{"compound": "hexagonal NbSi2 (0001) on top of monoclinic AsS2 (100)", "method": "r2SCAN+rVV10 with HSE06 band edges", "remark": "this method failed a lab check: a barrier's change between two metals on one substrate", "n-type SBH [eV]": 0.80, "p-type SBH [eV]": 1.25}
{"compound": "RhTe2/1L-h-BN junction", "method": "r2SCAN+rVV10 with HSE06 band edges", "n-type SBH [eV]": 3.919, "p-type SBH [eV]": 1.702}
{"compound": "hcp Tl (10-11) on top of monoclinic HfO2 (11-1)", "method": "r2SCAN+rVV10 with HSE06 band edges", "remark": "this method failed a lab check: a barrier's change between two metals on one substrate", "n-type SBH [eV]": 1.58, "p-type SBH [eV]": 4.08}
{"compound": "tetragonal TiAl (001) on top of orthorhombic BaGeO3 (001)", "method": "r2SCAN+rVV10 with HSE06 band edges", "remark": "this method failed a lab check: a barrier's change between two metals on one substrate", "n-type SBH [eV]": 0.33, "p-type SBH [eV]": 5.18}
{"compound": "Sc2Pt contact to N-terminated diamond (100)", "method": "r2SCAN with HSE06 band edges", "remark": "this method failed its lab check", "n-type SBH [eV]": 3.55, "p-type SBH [eV]": 1.75}
{"compound": "rhombohedral Ni3Se2 (10-11) on top of tetragonal SnO2 (100), fit 2", "method": "r2SCAN+rVV10 with HSE06 band edges", "remark": "this method failed a lab check: a barrier's change between two metals on one substrate", "n-type SBH [eV]": -0.208, "p-type SBH [eV]": 3.06}
{"compound": "corundum-structured Al2O3 (01−12) with a CuZn (110) overlayer", "method": "r2SCAN+rVV10 with HSE06 band edges", "n-type SBH [eV]": 4.02}
{"compound": "orthorhombic CrB (021) on top of hexagonal K3P (0001)", "method": "r2SCAN+rVV10 with HSE06 band edges", "remark": "this method failed a lab check: a barrier's change between two metals on one substrate", "n-type SBH [eV]": -0.22, "p-type SBH [eV]": 1.09}
{"compound": "HfSi contact to ZnS (110)", "method": "r2SCAN with HSE06 band edges", "remark": "this method failed a lab check: a barrier's change between two contacts on one III–V crystal; this method failed a lab check: a barrier's change between two nitrides or other such compounds on Si or Ge", "n-type SBH [eV]": 0.241, "p-type SBH [eV]": 3.12}
{"compound": "P-3m1 TiSe2(0001) on I4/mmm Na4OI2(001)", "method": "r2SCAN+rVV10 with HSE06 band edges", "remark": "this method failed a lab check: a barrier's change between two metals on one substrate", "n-type SBH [eV]": 2.93, "p-type SBH [eV]": 0.791}
{"compound": "Pt (111)/1L-TiS3 junction", "method": "r2SCAN+rVV10 with HSE06 band edges", "remark": "this method failed a lab check: a barrier's change between two contacts, against spectra", "n-type SBH [eV]": 0.211, "p-type SBH [eV]": 0.904}
{"compound": "hexagonal Pt2Si3 (10-10) on top of tetragonal SrHBr (001)", "method": "r2SCAN+rVV10 with HSE06 band edges", "remark": "this method failed a lab check: a barrier's change between two metals on one substrate", "n-type SBH [eV]": 2.27, "p-type SBH [eV]": 2.50}